Calculated properties

| Crystal | Symmetry | Functional | Result |
|---|---|---|---|
| In4Al3NAs6 | R3m, rhombohedral | GAM | unit cell volume (hexagonal axes) 1081 Å³; number of atoms in the cell 42 |
| Li6Cd5Se6S2 | P-4m2, tetragonal | r2SCAN meta-GGA | unit cell volume 435.3 Å³; number of atoms in the cell 19 |
| Sc2NiIn2Sn4 | Cmmm, orthorhombic | PET-MAD-S 1.6 (machine-learned potential) | unit cell volume (18 atoms) 397.5 Å³ |
| disodium oxide | Fd-3m, cubic | WC | unit cell volume (Z = 8) 974.9 Å³; volume per atom 40.62 Å³ |
| CoInTeO5 | P21/c, monoclinic | r²SCAN+U+rVV10 | unit cell volume 767.4 Å³; number of atoms in the cell 64 |
| PbTiS3 | P4mm | r2SCAN meta-GGA | unit cell volume (5 atoms) 122.6 Å³ |
| CaAg3Zn2 | Cmmm, orthorhombic | vdW-DF2 | unit cell volume (Z = 2) 262.6 Å³; volume per atom 21.88 Å³ |
| Li2TlCl3 | Immm, orthorhombic | r²SCAN+SOC | unit cell volume (Z = 2) 268.9 Å³; volume per atom 22.41 Å³ |
| TiSi2C3 | P63mc, hexagonal | PET-MAD-S 1.6+D3(BJ) (machine-learned potential) | unit cell volume 133.2 Å³; number of formula units Z 2; volume per atom 11.10 Å³ |
| C15 SrRh2 | - | DFT (PBEsol) | unit cell volume 442.8 Å³; number of atoms in the cell 24; volume per atom 18.45 Å³ |
| cesium tetrachlorogallate | I-4, tetragonal | r²SCAN+rVV10 | unit cell volume (Z = 2) 352.1 Å³ |
| BaCaCuGa | R3m, rhombohedral | DFT (PBEsol) | unit cell volume (hexagonal axes) 371.7 Å³; number of atoms in the cell 12; volume per atom 30.97 Å³ |